Crystal & Space group & Case & Functional & Remark & Result \\
\hline
Cu2BeSiS4 & I-42m & S vacancy & r²SCAN with HSE06 band edges & - & E$_{ZPL}$ (hole capture, initial charge -1) 1.76 eV; relaxation energy E$_{rel}$ (hole capture, initial charge -1) 0.68 eV; average phonon energy ⟨ħω⟩ for hole trapping at a defect of charge -1 22 meV; lower bound to the Huang-Rhys S factor for hole capture at a centre in charge state -1 30.5; classical activation barrier to radiationless hole capture at a centre of charge -1 0.44 eV; emission peak energy for radiative hole capture in charge state -1 1.09 eV \\
monoclinic Zr$_{2}$BiAsSe$_{2}$ & Cm, #8 & - & LDA & - & theoretical band gap E$_{g}$ 0.00 eV \\
WMo3B4 & Amm2 & - & r²SCAN & - & bulk modulus B 333 GPa \\
monoclinic FeV$_{2}$O$_{6}$ & C2/m, #12 & T/K = 300 & r²SCAN+U & - & median v$_{g}$ of heat-carrying phonons along the direction of lowest κ 1.9 km/s; median heat-carrier lifetime in the least thermally conductive direction 2.6 ps \\
TiSi2 on Cd2SeTe(001) & - & - & r²SCAN & - & interfacial energy 1.02 J/m^2 \\
Zr2SbP & P63/mmc & electrons & HSE06 + SOC & - & (S²σ/τ)_max at T = 300 K 6.1 ×10¹⁰ W/(m K² s); (S²σ/τ)_max at T = 600 K 13 ×10¹⁰ W/(m K² s); (S²σ/τ)_max at T = 900 K 21 ×10¹⁰ W/(m K² s) \\
rhombohedral CdTi(BO$_{3}$)$_{2}$ & R-3, #148 & - & HSE06 & - & average volume per atom 10.1 Å3/atom \\
KNaPb2F6 & P21/c & - & r²SCAN & - & number of electrons in occupied 3p states per K atom 6.0; K 3p-band center vs. VBM (occupied states) -11.40 eV; number of electrons in occupied 6s states per Pb atom 1.8; Pb 6s-band center vs. VBM (occupied states) -4.99 eV; number of electrons in occupied 6p states per Pb atom 0.7; Pb 6p-band center vs. VBM (occupied states) -3.36 eV \\
tetragonal ordered Ba$_{0.25}$Ca$_{0.75}$Te & P4/mmm, #123 & - & r²SCAN & - & direction-averaged hole mass m$_{h}$ (harmonic mean) 0.373 m_0 \\
4H-NbSe$_{2}$ & P-6m2, #187 & - & r²SCAN+rVV10 & - & maximum ρλ over the transport axes 202 ×10⁻¹⁶ Ω m²; transport spin polarisation 2 % \\
amorphous As11Se89 & - & - & r²SCAN+rVV10 & a learned potential made the glass & constant-volume specific heat (harmonic approximation, 100 K) 0.229 J/(g K); constant-volume specific heat (harmonic approximation, 150 K) 0.268 J/(g K); constant-volume specific heat (harmonic approximation, 200 K) 0.287 J/(g K); constant-volume specific heat (harmonic approximation, 250 K) 0.297 J/(g K); constant-volume specific heat (harmonic approximation, 300 K) 0.303 J/(g K); constant-volume specific heat (harmonic approximation, 400 K) 0.309 J/(g K) \\
hexagonal Y$_{3}$Mg$_{3}$CuAuZn & P-6, #174 & - & r²SCAN & - & Cu-site V$_{zz}$ 0.66 ×10²¹ V/m²; electric field gradient asymmetry η at the copper nucleus 0.00; magnitude of the Cu quadrupole coupling constant 3.49 MHz; highest nuclear quadrupole resonance frequency of copper 1.74 MHz; Zn-site V$_{zz}$ 1.13 ×10²¹ V/m²; electric field gradient asymmetry η at the zinc nucleus 0.00 \\
trigonal Nb$_{3}$PoBr$_{7}$ & P3m1, #156 & - & r²SCAN+rVV10 & - & theoretical E$_{g}$ (direct) 0.80 eV; theoretical E$_{g}$ (with SOC) 0.75 eV \\
monoclinic Pb$_{4}$MgS$_{5}$ & C2/m, #12 & - & r²SCAN+rVV10 & - & average volume per atom 24.5 Å3/atom \\
orthorhombic Sr$_{3}$Mg$_{6}$In$_{5}$ & Immm, #71 & - & r²SCAN & - & real part of the dielectric function at 633 nm -11; Im(ε) at 633 nm 30 \\
PtNi2Si3 & P4/mmm & - & BEEF-vdW & - & lowest optical phonon frequency at Γ (imaginary shown as negative) 31.09 cm^-1 \\
rhombohedral Ra$_{2}$PBr & R-3m, #166 & - & r²SCAN+rVV10 & - & effective mass of electrons 0.48 m_0 \\
hexagonal Ba$_{5}$O(PO$_{4}$)$_{3}$ & P6$_{3}$/m, #176 & - & r²SCAN & - & average volume per atom 16.8 Å3/atom \\
Ti4Zn3Hg & I4/mmm & - & PBEsol & - & average volume per atom 15.7 Å3/atom \\
Sb(0001) on HfGeO$_{4}$(001) & - & - & r²SCAN+rVV10 with HSE06 band edges & - & Φ$_{Bn}$ 1.90 eV \\
monoclinic Cu$_{2}$B$_{2}$SeS$_{3}$ & C2, #5 & - & r²SCAN & - & energy above the convex hull 21 meV/atom; cohesive energy 4.32 eV/atom; ρ$_{calc}$ 4.57 g/cm3 \\
AlInN$_{2}$(110) [wurtzite (10-10)] with a Cu$_{3}$Ge(100) overlayer & - & - & r²SCAN+rVV10 & - & shortest interatomic distance across the interface 1.99 Å; interface dipole potential step ΔV 0.71 eV \\
triclinic Ni$_{2}$MnV$_{3}$(PO$_{4}$)$_{6}$ & P1, #1 & - & r²SCAN+U & - & average volume per atom 11.8 Å3/atom \\
La2RuZn2 & C2/m & - & r²SCAN & - & nearest-neighbour Ru–Zn distance 2.63 Å; nearest-neighbour La–Ru distance 2.83 Å \\